Simulation summary

When rhombohedral In₃GaTe₄ (No. 160) is calculated with MACE-MPA-0+D3(BJ) (machine-learned potential), the cell volume (hexagonal axes) is 812.0 Å³, the number of atoms in the cell is 24 and the volume per atom is 33.83 Å³.

We ran r²SCAN+D3(BJ) on Sc4TeSe3Cl4 (Fmm2) and found that its volume of the unit cell (Z = 4) is 1229 Å³ and its volume per atom is 25.61 Å³.

We ran DFT-r2SCAN on monoclinic CdIn₂Te₄ (No. 5) and found that its cell volume is 509.5 Å³ and its number of formula units Z is 2.

We ran MACE-MPA-0 (machine-learned potential) on CuAg3Al4O8 (R-3m) and found that its unit cell volume (hexagonal axes) is 539.0 Å³, its number of formula units Z is 3 and its volume per atom is 11.23 Å³.